Calculated properties

With r2SCAN, we obtain for intermetallic FeCo3Ga2 (space group P-3m1) an energy above the convex hull of 8 meV atom⁻¹, a cohesive energy (E_coh) of 4.31 eV atom⁻¹, a N(E_F) of 0.25 per eV per atom, an unrenormalized Sommerfeld coefficient γ_0 of 3.60 mJ/(mol K²) and a ρ_calc of 8.91 g/cm^3.
Calculations on Pt2GaTe3 (space group P-3m1) with r²SCAN+rVV10 yield an energy above the convex hull of 78 meV atom⁻¹, a cohesive energy (E_coh) of 4.23 eV atom⁻¹, a N(E_F) of 0.21 per eV per atom, an unrenormalized Sommerfeld coefficient γ_0 of 3.00 mJ/(mol K²), a ρ_calc of 9.74 g/cm^3 and a heat of formation with spin-orbit effects included of -0.399 eV atom⁻¹.